Computed values

Calculations on Mo5As4 in I4/m with r²SCAN yield a magnetic moment of 0.00 μB per formula unit.
Calculations on DyPd2Sn in Fm-3m with GGA-PBE (remark: 4f moments left out) yield a net magnetic moment of 0.00 μB per formula unit.
With r²SCAN, we obtain for orthorhombic palladium disulfide in Pbca a magnetic moment per formula unit of 0.00 μB.
With GGA-PBEsol, we obtain for MgCoMn2 in F-43m (remark: not the ground state) a total spin moment of 7.07 μB per formula unit.
With r²SCAN, we obtain for rubidium metaborate in R-3c a net magnetic moment of 0.00 μB per formula unit.
Calculations on PdNb3 in Pm-3n with r²SCAN yield a magnetic moment per formula unit of 0.00 μB.
Calculations on Pb2FeTaO6 in Pmm2 with r²SCAN (remark: not the ground state) yield a magnetic moment of 4.99 μB/formula unit.
Calculations on LiNbO3-type magnesium metastannate with r2SCAN+rVV10 yield a total spin moment of 0.00 μB/formula unit.
With r2SCAN+rVV10, we obtain for CuLi2I3 in Cmc21 a total magnetic moment of 0.00 μB per formula unit.
Calculations on ScCoBN in P4/nmm with r²SCAN (remark: the magnetic order is undecided) yield a magnetic moment of 0.09 μB/formula unit.
Calculations on MnScSe3 in C2/m with LDA yield a total magnetic moment per formula unit of 0.00 μB.
With GGA-PBE, we obtain for Cu2NdO4 in C2/c (remark: 4f moments left out) a net magnetic moment per formula unit of 0.00 μB.
With r²SCAN, we obtain for In2CaTe4 in I422 a magnetic moment per formula unit of 0.00 μB.
With LDA, we obtain for CuCo2 in I4/mcm (remark: another spin order may be lower) a magnetic moment per formula unit of 3.23 μB.
With r²SCAN, we obtain for IrZr4Te3 in P-6m2 a total spin moment per formula unit of 0.00 μB.
With r2SCAN+U, we obtain for WScO4 in Cmmm a net moment per formula unit of 0.00 μB.
Calculations on LuSCl in P21/c with r²SCAN yield a total magnetic moment of 0.00 μB/formula unit.
Calculations on O3-NaCoO2 in R-3m with r2SCAN+rVV10 yield a total spin moment of 0.00 μB/formula unit.
With r²SCAN, we obtain for Ni3Se4O10Cl2 in C2/m a magnetic moment per formula unit of 2.00 μB.
Calculations on Ba3In2S5Cl2 in I4/mmm with r2SCAN+rVV10 yield a total magnetic moment of 0.00 μB/formula unit.
With r²SCAN, we obtain for Ta3Mg5N8 in R-3m a total spin moment per formula unit of 0.00 μB.
With r2SCAN+rVV10, we obtain for AlGa3O6 in Pna21 a total magnetic moment of 0.00 μB/formula unit.
Calculations on Mn3Ta2Zr in P4/mmm with r²SCAN yield a magnetic moment of 0.38 μB per formula unit.
With r²SCAN, we obtain for Al6Cr8Zr3ScC6 in Cm a magnetic moment per formula unit of 0.09 μB.